{"formula": "ScIrCo₄", "sg": "F4̄3m, no. 216", "xc": "r²SCAN-L", "remark": "another spin order may be lower", "total magnetic moment [μB per formula unit]": 6.87}
{"formula": "Ni2AlSi", "sg": "P4/mmm", "xc": "r²SCAN", "total magnetic moment [μB per formula unit]": 0.00}
{"formula": "AgFeCl3I", "sg": "P1", "xc": "r²SCAN", "remark": "another spin order may be lower", "total magnetic moment [μB per formula unit]": 5.00}
{"formula": "lithium nickel oxide", "sg": "I4₁/amd, no. 141", "xc": "r²SCAN+U+rVV10", "total magnetic moment [μB per formula unit]": 0.00}
{"formula": "La₃HgBr₃", "sg": "Pm3̄m, no. 221", "xc": "r²SCAN+rVV10", "total magnetic moment [μB per formula unit]": 0.00}
{"formula": "MgCo₂MnO₄", "sg": "P2, no. 3", "xc": "r²SCAN+U", "total magnetic moment [μB per formula unit]": 3.00}
{"formula": "CoGa3", "sg": "P42/mnm", "xc": "r²SCAN", "total magnetic moment [μB per formula unit]": 0.00}
{"formula": "VHfS₃Se", "sg": "P3m1, no. 156", "xc": "SCAN+rVV10", "remark": "another spin order may be lower", "total magnetic moment [μB per formula unit]": 1.02}
{"formula": "Sr₂LaScO₅", "sg": "P2₁, no. 4", "xc": "r²SCAN", "total magnetic moment [μB per formula unit]": 0.00}
{"formula": "SrZrTiO₅", "sg": "Pmn2₁, no. 31", "xc": "r²SCAN", "total magnetic moment [μB per formula unit]": 0.00}
{"formula": "Dy₅W(BO₃)₆", "sg": "P1̄, no. 2", "xc": "r²SCAN", "remark": "4f moments left out; the magnetic order is undecided", "total magnetic moment [μB per formula unit]": 3.0}
{"formula": "Zr₃Cu₂As₂Te₂", "sg": "P3̄m1, no. 164", "xc": "GGA-PBEsol", "total magnetic moment [μB per formula unit]": 0.00}
{"formula": "Sr3SnSeS3", "sg": "R3m", "xc": "HSE", "total magnetic moment [μB per formula unit]": 0.00}
{"formula": "Zn₁₁Fe₆Ti₆O₃₂", "sg": "R3̄m, no. 166", "xc": "r²SCAN+U", "total magnetic moment [μB per formula unit]": 0.00}
{"formula": "Hf₃Pt₄Sb₄", "sg": "P4̄3m, no. 215", "xc": "r²SCAN", "total magnetic moment [μB per formula unit]": 0.00}
{"formula": "Mn₂FeSn", "sg": "F4̄3m, no. 216", "xc": "GGA-PBEsol", "remark": "doubtful; another spin order may be lower", "total magnetic moment [μB per formula unit]": 2.02}